First-principles data

Calculations on Li on Ca's site in Ba2CaF6 [Immm] (in the growth that favours it most) with r²SCAN with HSE06 band edges (remark: further charges may be stable) yield a formation energy at the VBM for charge state +1 of 1.13 eV, a formation energy at the VBM for charge state 0 of 0.97 eV and a formation energy at the VBM for charge state -1 of 3.64 eV.
With r²SCAN+rVV10 with HSE06 band edges, we obtain for a N atom occupying a Se lattice site (N_Se) in HgSe3Zn2 [Cc] (Wyckoff position 4a at (0.14, 0.26, 0.87), chemical potentials most favourable to the defect) a formation energy at the VBM for charge state +1 of 4.50 eV, a formation energy at the VBM for charge state 0 of 3.83 eV and a formation energy at the VBM for charge state -1 of 3.86 eV.
Calculations on a Sc vacancy (V_Sc) in InO3Sc [R-3] (defect formation energy minimized over growth conditions) with r²SCAN with HSE06 band edges (remark: further charges may be stable) yield a formation energy at the VBM for charge state -3 of 11.09 eV.
Calculations on a Sr self-interstitial (Sr_i) in P10Si7Sr [P1] (defect formation energy minimized over growth conditions) with r²SCAN with HSE06 band edges (remark: further charges may be stable) yield a formation energy at the VBM for charge state +2 of 1.36 eV, a formation energy at the VBM for charge state +1 of 2.64 eV and a formation energy at the VBM for charge state 0 of 3.98 eV.